Computed values

stibioclaudetite (SbAsO3) (P21/c) / r2SCAN+rVV10 / bulk modulus 24 GPa
Sc2HfN (Immm) / DFT-PBEsol / bulk modulus 107 GPa